Within r2SCAN+rVV10, amorphous Al$_{0.54}$Ba$_{0.25}$Si$_{0.16}$Zr$_{0.05}$O$_{x}$ (remark: a learned potential made the glass) is found to have a harmonic heat capacity (500 K) of 0.642 J/(g K) and a harmonic heat capacity (600 K) of 0.672 J/(g K).

amorphous silicon germanium oxide (Ge/(Si+Ge) = 0.06) was studied in r2SCAN+rVV10 (remark: a learned potential made the glass; the cells have voids), where its harmonic heat capacity (100 K) equals 0.253 J/(g K), its harmonic heat capacity (150 K) equals 0.397 J/(g K), its harmonic heat capacity (200 K) equals 0.518 J/(g K), its harmonic heat capacity (250 K) equals 0.621 J/(g K), its harmonic heat capacity (300 K) equals 0.708 J/(g K) and its harmonic heat capacity (400 K) equals 0.841 J/(g K).